We ran r2SCAN+rVV10 and r2SCAN on Sr3Sc2Bi4 [C2/m] and found that its position of the strongest infrared absorption band is 182 cm⁻¹, its highest infrared intensity among the vibrational modes is 284 km/mol, its total integrated IR intensity is 1844 km/mol and its highest polar longitudinal optical phonon frequency is 243 cm⁻¹.